Calculated properties

NaPb₁₂MoS₁₄ [R-3], (01-12) face by r²SCAN+rVV10 → surface energy per unit area 0.48 J m-2